{"formula": "TbN", "sg": "Fm-3m", "xc": "DFT-HSE06", "undoped Seebeck coefficient at 600 K [uV/K]": -260, "undoped Seebeck coefficient at 900 K [uV/K]": -177}